Simulation summary

compound	space group	functional	result
ZnHfN2	R-3m, No. 166	DFT (r2SCAN)	electron mass m* in the basal (ab) plane 0.61 m₀; conduction-band effective mass along c 0.58 m₀
AgSeS5	P-1, No. 2	r²SCAN+rVV10	conduction-band effective mass at 3° from [110] 0.46 m₀; conduction-band effective mass at 25° from [1−1−1] 3.5 m₀; conduction-band effective mass at 12° from [101] 6.4 m₀
C9H12Cl2CuN4	P-1	r²SCAN+rVV10	conduction-band effective mass at 3° from [01−1] 15 m₀
RbIBr2	P63/mmc	r²SCAN+rVV10	electron mass m* in the basal (ab) plane 2.1 m₀; conduction-band effective mass along c 0.44 m₀
NaTl3Be2Cl8	P-3m1	r²SCAN+rVV10	electron mass m* in the basal (ab) plane 0.69 m₀; conduction-band effective mass along c 0.74 m₀
BaCuCrTe3	P2_1/m, No. 11	r²SCAN+rVV10	electron m* (∥ b) 0.82 m₀; me* (2° from [001]) 1.8 m₀; electron effective mass at 2° from the normal to the bc plane 7.6 m₀
Rb3NdTb2Se6	C2/m	r²SCAN+rVV10	electron m* (∥ b) 0.46 m₀; effective mass of electrons along the crystallographic a axis 0.47 m₀; effective electron mass along c* 0.70 m₀
Tl2CdSnTe4	I-42m, No. 121	r²SCAN+rVV10	electron mass m* in the basal (ab) plane 0.24 m₀; conduction-band effective mass along c 0.18 m₀
InSe2	C2/m, No. 12	r²SCAN+rVV10	electron m* (∥ b) 0.15 m₀; me* at 32° from the ab-plane normal 0.15 m₀; electron effective mass at 32° from the a axis 0.50 m₀
Ca4SiN4	P-1	DFT (r2SCAN)	conduction-band effective mass at 11° from [10−1] 0.39 m₀; conduction-band effective mass at 15° from [1−11] 0.49 m₀; conduction-band effective mass at 13° from [110] 0.74 m₀
Ca2Sb2O6(O2)	P-1	DFT (r2SCAN)	electron effective mass at 16° from the a axis 0.54 m₀; effective electron mass along a direction 15° from [010] 0.74 m₀; me* at 14° from the ab-plane normal 8.3 m₀
CsCrP2O7	P2_1/c, No. 14	r²SCAN+U	electron m* (∥ b) 1.9 m₀; effective mass of electrons along the crystallographic a axis 3.6 m₀
AgZnF6	R-3, No. 148	DFT (r2SCAN)	electron mass m* in the basal (ab) plane 4.1 m₀; conduction-band effective mass along c 2.4 m₀
RbHgIrCl6	P312	r²SCAN+rVV10	electron mass m* in the basal (ab) plane 1.4 m₀; conduction-band effective mass along c 1.2 m₀
K2ZnP4O12	Cc	DFT (r2SCAN)	electron m* (∥ b) 0.52 m₀; conduction-band effective mass at 16° from [10−1] 0.53 m₀; conduction-band effective mass at 5° from [101] 0.55 m₀
laffittite (AgHgAsS3)	-	DFT (r2SCAN)	conduction-band effective mass at 7° from [10−1] 0.40 m₀; electron m* (∥ b) 0.60 m₀; conduction-band effective mass at 17° from [101] 1.3 m₀
BaAl2Si2O8	P-3	DFT (r2SCAN)	electron mass m* in the basal (ab) plane 0.50 m₀; conduction-band effective mass along c 0.52 m₀
Li6ZnO4	P4_2/nmc, No. 137	DFT (r2SCAN)	electron mass m* in the basal (ab) plane 0.61 m₀; conduction-band effective mass along c 0.64 m₀
BaSbS2F	P-1, No. 2	r²SCAN+rVV10	effective electron mass along a direction 2° from [010] 0.24 m₀; effective mass of electrons along the crystallographic a axis 0.96 m₀
FrCuCl6	P-1	r²SCAN+rVV10	electron m* (∥ b) 2.5 m₀; conduction-band effective mass at 13° from [10−1] 38 m₀
Mg2FeWO6	P2_1/c, No. 14	r²SCAN+U	conduction-band effective mass at 10° from [10−1] 2.0 m₀; conduction-band effective mass at 27° from [101] 2.8 m₀; electron m* (∥ b) 4.1 m₀
ordered SrTe0.5S0.5	R-3m, No. 166	r²SCAN+rVV10	electron mass m* in the basal (ab) plane 0.39 m₀; conduction-band effective mass along c 0.41 m₀
Ca2CrF8	P-1	r²SCAN+U	effective electron mass along a direction 5° from [010] 12 m₀
C25H28N2O12S2	P1, No. 1	r²SCAN+rVV10	electron effective mass at 2° from the a axis 6.3 m₀; electron effective mass at 3° from the normal to the ac plane 50 m₀